Calculated properties

Formula  Space group  Functional  Distance to the next valence band of its spin [eV]
La2FeAlO6  R-3  r2SCAN+U  0.00